[r²SCAN] rhombohedral H12 K2 N6 Sn1 in R-3, (10-11) surface, H-terminated, with NH2 beneath: mean in-plane tensile surface stress = 0.1 N/m
[r²SCAN+rVV10] Cs3AcPu2S6 in C2/m: Pu–S nearest-neighbor distance = 2.84 Å, Ac–S nearest-neighbor distance = 2.98 Å, Cs–S nearest-neighbor distance = 3.44 Å
[HSE06] β-B2O3 in Cmc21, (010) surface, 9.2 Å film: surface ionization potential = 9.20 eV
[r²SCAN+U] rhombohedral Mn3 O7 Zn1 in R-3: magnetization = 0.89 T
[r²SCAN+rVV10] rhombohedral Sb2 Sn1 Te1 in R3m: crystal density = 6.41 g/cc, energy relative to competing phases = 18 meV atom⁻¹, cohesive energy = 3.01 eV per atom, Fermi-level density of states = 0.04 per eV per atom
[optB88-vdW] BaMg2SeS2 in Immm, +3% uniaxial strain along [001]: calculated bandgap energy = 1.76 eV
[r²SCAN with spin–orbit coupling] cubic Hf1 Ru2 Si1 in Fm-3m (remark: The undoped crystal's own electrons and holes change the coefficient by 10 μV/K or more up to 10¹⁹ per cm³ at 600 K and up to 10¹⁹ at 900 K, and the second set's often at heavier doping and lower temperature too. Those values hang on the gap, and on giving electrons and holes the same relaxation time. HSE06 gives these bands a gap of 0.80 eV): S_undoped(300 K) with DOS scattering = 463 μV/K, S_undoped(600 K) with DOS scattering = 236 μV/K, S_undoped(900 K) with DOS scattering = 173 μV/K
[r²SCAN] KNaCdO2 in C2/c: RMS atomic displacement (K, a axis, 298 K) = 0.193 Å, rms displacement u_rms of K along [010] at T = 298 K = 0.188 Å, root-mean-square displacement of potassium along the c axis at 298 K = 0.154 Å, RMS atomic displacement (Na, a axis, 298 K) = 0.113 Å, rms displacement u_rms of Na along [010] at T = 298 K = 0.138 Å, root-mean-square displacement of sodium along the c axis at 298 K = 0.121 Å
[r²SCAN+rVV10 with HSE06 band edges] B2 HoHg(100)/tetragonal BaSe3(001) contact (remark: this method failed a lab check: a barrier's change between two metals on one substrate; 4f levels left out): ΦBn = 0.301 eV, ΦBp = 1.56 eV
[r²SCAN] tetragonal ordered Ta0.6Nb0.4 in I4/mmm, (1 0 5) surface: surface formation energy = 2.41 J m-2
[SCAN] LiNbIrAl in P4222: N(E) within ~0.4 eV of EF = 0.453 states/eV per atom
[r²SCAN] tetragonal Ca1 Ir1 La2 Y1 in P4/mmm: n(Ir 5d) per atom summed over filled states = 8.0, DOS-weighted average of E − EF over occupied Ir 5d states = -3.23 eV